DFT results

DFT (PBEsol) predicts that NiW (P4/mmm) has a cell volume of 25.90 Å³ and a number of atoms in the cell of 2.
LC-ωPBE gives tetragonal Al2SbBi (P-4m2) a cell volume of 116.6 Å³ and a number of formula units Z of 1.
r2SCAN+SOC predicts that cubic intermetallic Li3Cd (Fm-3m) has a cell volume (Z = 4) of 293.1 Å³.
MACE-MPA-0 (machine-learned potential) gives monoclinic lanthanum niobium selenide (LaNbSe4) (C2/c) a cell volume (24 atoms) of 652.6 Å³.
DFT (PBE) predicts that B-Ta2O5 has a cell volume of 347.6 Å³ and a number of atoms in the cell of 28.
MACE-MPA-0 (machine-learned potential) predicts that orthorhombic AuAgSr2AsPO8 (Amm2) has a cell volume (28 atoms) of 428.4 Å³.
r2SCAN+SOC predicts that tetragonal intermetallic Ta2Al (I4/mmm) has a cell volume of 103.7 Å³ and a number of atoms in the cell of 6.
PET-OMat-S (machine-learned potential) gives orthorhombic lanthanum nickel germanide (La3Ni2Ge2) (Immm) a cell volume (Z = 2) of 333.5 Å³ and a volume per atom of 23.82 Å³.